Computed values

formula	space group	system	functional	remark	total magnetic moment per atom [Bohr magnetons per atom]
K2CuC2O6	Fdd2	P = 3 GPa	AM05	-	0.09
SrMnZnAs	P4/nmm	keeping the SrMnZnP lattice	HISS	doubtful: a control may not isolate what it is meant to, or may not be quite as described	1.17
Ta2Ru3In	P4/mmm	-	r²SCAN	-	0.06
NiTi	P31m	+2% uniaxial strain parallel to [0001]	TASK	-	0.15
Gd2V2O7	P-1	-	r²SCAN+U	-	0.82
Mn3Co8Si5	Pm-3m	-	r²SCAN	-	1.06
Co4Pd3Ni3	P3m1	+2% uniaxial strain parallel to [11-20]	r²SCAN	-	1.10
LiBiCu2F8	I422	-	r²SCAN+U	-	0.00
ordered LiBa0.5Sr0.5GaN2	P21/c	-	r²SCAN+rVV10	-	0.00
RaLa2Cr2O7	I4/mmm	-	r²SCAN+U	-	0.00
scheelite-type EuVO4 (001)	-	t_film = 5.7 Å	r²SCAN	-	1.00
CrMn2Co	Fm-3m	-	r²SCAN	-	1.25
Nb2Mn21B6	Fm-3m	-	r²SCAN	-	0.40
Ti2V(PO4)3	R-3c	-	r²SCAN+U	the magnetic order is undecided	0.11
Fe2Co4GaSi	P4/mmm	-	r²SCAN	-	1.38
CoRuWTe6	P-1	-	r²SCAN+rVV10	-	0.00